crystal  symmetry  functional  result
FeScSi  Pnma  r²SCAN  mean Bader atomic volume of scandium 10.8 Å³; mean Bader atomic volume of iron 14.8 Å³; mean Bader atomic volume of silicon 20.5 Å³
C6H8BaN6O8  P-1  r2SCAN+rVV10  mean Bader atomic volume of barium 23.9 Å³; mean Bader atomic volume of carbon 3.9 Å³; mean Bader atomic volume of oxygen 16.6 Å³; mean Bader atomic volume of nitrogen 13.3 Å³; mean Bader atomic volume of hydrogen 2.1 Å³
Ga5Au3Sr  Cmcm  r²SCAN  mean Bader atomic volume of strontium 20.6 Å³; mean Bader atomic volume of gold 26.9 Å³; mean Bader atomic volume of gallium 16.3 Å³
Ce2SrSe4  I-42d  r2SCAN+rVV10  mean Bader atomic volume of strontium 18.2 Å³; mean Bader atomic volume of cerium 20.8 Å³; mean Bader atomic volume of selenium 31.4 Å³
C3H9SBr  P21/m  r2SCAN+rVV10  mean Bader atomic volume of carbon 10.7 Å³; mean Bader atomic volume of hydrogen 5.8 Å³; mean Bader atomic volume of sulfur 18.9 Å³; mean Bader atomic volume of bromine 41.6 Å³
ZrAgInGa  Pmmm  r²SCAN  mean Bader atomic volume of zirconium 15.7 Å³; mean Bader atomic volume of silver 20.4 Å³; mean Bader atomic volume of indium 20.8 Å³; mean Bader atomic volume of gallium 19.7 Å³
Ga4RhMg3  C2/m  r²SCAN  mean Bader atomic volume of magnesium 7.3 Å³; mean Bader atomic volume of rhodium 25.0 Å³; mean Bader atomic volume of gallium 24.4 Å³
C18H10F4  P-1  r2SCAN+rVV10  mean Bader atomic volume of carbon 10.1 Å³; mean Bader atomic volume of hydrogen 6.2 Å³; mean Bader atomic volume of fluorine 15.6 Å³
Co3Ir2Pt2  C2/m  r²SCAN  mean Bader atomic volume of cobalt 9.9 Å³; mean Bader atomic volume of iridium 15.6 Å³; mean Bader atomic volume of platinum 16.3 Å³
KTlBr4  Pnna  r2SCAN+rVV10  mean Bader atomic volume of potassium 21.6 Å³; mean Bader atomic volume of thallium 23.6 Å³; mean Bader atomic volume of bromine 40.7 Å³
TiNi4P2  P42/mnm  r²SCAN  mean Bader atomic volume of titanium 10.1 Å³; mean Bader atomic volume of nickel 10.5 Å³; mean Bader atomic volume of phosphorus 14.3 Å³
RhCuLi2F8  Cmmm  r2SCAN+U  mean Bader atomic volume of lithium 3.0 Å³; mean Bader atomic volume of copper 9.3 Å³; mean Bader atomic volume of rhodium 10.4 Å³; mean Bader atomic volume of fluorine 13.3 Å³
Rb2HgZn2Se4  C2/m  r2SCAN+rVV10  mean Bader atomic volume of rubidium 27.9 Å³; mean Bader atomic volume of mercury 23.3 Å³; mean Bader atomic volume of zinc 14.3 Å³; mean Bader atomic volume of selenium 34.3 Å³
Mg3Ni2Si3  Cmcm  r²SCAN  mean Bader atomic volume of magnesium 5.9 Å³; mean Bader atomic volume of nickel 18.0 Å³; mean Bader atomic volume of silicon 22.3 Å³
Tm2PrRb3Se6  C2/m  r2SCAN+rVV10  mean Bader atomic volume of rubidium 28.1 Å³; mean Bader atomic volume of praseodymium 20.6 Å³; mean Bader atomic volume of thulium 15.5 Å³; mean Bader atomic volume of selenium 38.1 Å³
Cu2InGaSe4  I-4  r²SCAN  mean Bader atomic volume of copper 15.5 Å³; mean Bader atomic volume of indium 20.9 Å³; mean Bader atomic volume of gallium 15.0 Å³; mean Bader atomic volume of selenium 29.6 Å³